We ran DFT-r2SCAN on As3Co4P (Pm) and found that its total spin moment per formula unit is 1.29 μB.